Task: estimate the r2SCAN result for Sr5Si3 (I4/mcm).
Answer: energy above hull 2 meV/atom, cohesive energy 3.35 eV/atom, states at Fermi level 0.30 per eV per atom, unenhanced Sommerfeld coefficient 5.60 mJ/(mol K²) and density 3.36 g/cm³

Task: estimate the PBEsol+DMFT result for NbW4 intermetallic (C2/m).
Answer: electronic heat capacity coefficient γ 4.555 mJ/(mol K²)